{"formula": "Mo2NbS3Se3", "sg": "Cm, No. 8", "xc": "GFN1-xTB (tight binding)", "unit cell volume (Z = 2) [Å³]": 321.2}
{"formula": "Cs2LaRuO6", "sg": "I4/mmm", "xc": "SevenNet-l3i5 (machine-learned potential)", "unit cell volume [Å³]": 338.9, "number of atoms in the cell": 20}
{"formula": "RbIF", "sg": "I4/mmm", "xc": "r²SCAN+SOC", "unit cell volume (Z = 4) [Å³]": 366.2}
{"formula": "BSe", "sg": "R-3m, No. 166", "xc": "PBEsol+D3", "unit cell volume (hexagonal axes) [Å³]": 187.3, "number of formula units Z": 6}
{"formula": "CuN2P", "sg": "I-42d, No. 122", "xc": "DFT-r2SCAN", "unit cell volume [Å³]": 153.1, "number of atoms in the cell": 16, "volume per atom [Å³]": 9.570}
{"formula": "Cs2Nb3Sn5Br (cesium niobium tin bromide)", "sg": "P-3m1, No. 164", "xc": "DFT-r2SCAN", "unit cell volume (Z = 1) [Å³]": 444.0, "volume per atom [Å³]": 40.36}
{"formula": "CsRbZn8Sb2Te6O32", "sg": "P-1", "xc": "DFT-r2SCAN", "unit cell volume [Å³]": 675.5, "number of formula units Z": 1, "volume per atom [Å³]": 13.51}
{"formula": "intermetallic Zr2NiAl3", "sg": "R-3m, No. 166", "xc": "DFT-r2SCAN", "unit cell volume (hexagonal axes, Z = 3) [Å³]": 298.6}